First-principles data

Cs2 Mn1 O4 Zn1 [Pc] was studied in r²SCAN+U, where its net spin moment equals 0.38 μB per atom. sodium potassium fluorosilicate [F-43m] was studied in PBE, where its net spin moment equals 0.00 μB per atom.